Computed values

Q: What does DFT-r2SCAN give for orthorhombic Ge2 Ni1 Pd1 (Pmc2₁)?
A: The total magnetic moment per formula unit is 0.00 μB.

Q: What does r²SCAN+rVV10 give for TiV2Se6 (C2/m)?
A: The magnetic moment is 2.26 μB/formula unit.

Q: What does DFT-HSE06 give for tetragonal Fe3 Mn2 Ni2 Pd3 (P4mm) (remark: not the ground state)?
A: The magnetic moment is 20.83 μB per formula unit.

Q: What does DFT-r2SCAN give for hexagonal Ba1 Ga4 Ti1 (P6/mmm) (remark: another spin order may be lower)?
A: The magnetic moment per formula unit is 1.95 μB.

Task: estimate the DFT-r2SCAN result for CrFe2Ni2 (P-1).
Answer: total magnetic moment 3.62 μB/formula unit

Task: estimate the DFT-HSE06 result for corundum-type Ga₂O₃.
Answer: net magnetic moment 0.00 μB/formula unit

Q: What does r²SCANh give for tetragonal Mn1 Sn2 (I4/mcm) (remark: in its own antiferromagnetic order)?
A: The magnetic moment per formula unit is 0.00 μB.

Task: estimate the DFT-r2SCAN result for cubic Fe1 O6 Pb2 W1 (Fm3̄m).
Answer: magnetic moment 4.0 μB/formula unit

Q: What does r²SCAN+U give for triclinic Ca1 Co2 O5 Sr1 (P1)?
A: The magnetic moment per formula unit is 1.00 μB.

Task: estimate the DFT-r2SCAN result for tetragonal Na1 Os2 P2 (I4/mmm).
Answer: net moment 0.00 μB/formula unit

Task: estimate the DFT-r2SCAN result for LaIn5 (Immm).
Answer: total spin moment 0.00 μB per formula unit

Task: estimate the r²SCANh result for orthorhombic Ca7 O40 Pb1 Ti16 (Fmm2).
Answer: magnetic moment per formula unit 0.00 μB

Q: What does r²SCAN+U give for Ca5V3O12 (Pnma) (remark: the magnetic order is undecided)?
A: The magnetic moment is 1.0 μB per formula unit.

Task: estimate the DFT-PBEsol result for CoNi (P-6m2).
Answer: total spin moment per formula unit 2.37 μB

Q: What does r²SCAN+U give for delafossite AgGaO₂ (R3̄m)?
A: The magnetic moment per formula unit is 0.00 μB.

Task: estimate the DFT-r2SCAN result for ScRhTe (F-43m).
Answer: magnetic moment 0.00 μB/formula unit

Task: estimate the DFT-r2SCAN result for orthorhombic Mn1 Rh5 (Cmmm).
Answer: total magnetic moment per formula unit 1.97 μB

Task: estimate the r²SCAN+SOC result for orthorhombic Fe4 Mn1 Pt3 (Pmmm) (remark: another spin order may be lower).
Answer: total spin moment per formula unit 17.31 μB

Q: What does r²SCAN+D4 give for tetragonal Bi1 Br3 (P4₂/m)?
A: The net magnetisation per formula unit is 0.00 μB.

Q: What does PBEsol+SOC give for GeCu2O4 (Fddd)?
A: The net magnetic moment is 0.00 μB per formula unit.

Task: estimate the DFT-PBEsol result for tetragonal Fe1 La1 O3 (P4/mbm) (remark: another spin order may be lower).
Answer: magnetic moment per formula unit 2.87 μB

Task: estimate the PBEsol+SOC result for tetragonal Co4 Ga1 Mn3 (P4/mmm).
Answer: net magnetisation per formula unit 12.10 μB

Task: estimate the DFT-PBEsol result for tetragonal Br1 Gd1 S1 (P4/nmm) (remark: another spin order may be lower).
Answer: magnetic moment 7.00 μB/formula unit

Task: estimate the DFT-r2SCAN result for monoclinic Au4 Ga2 Zr3 (C2/m).
Answer: net magnetic moment 0.02 μB/formula unit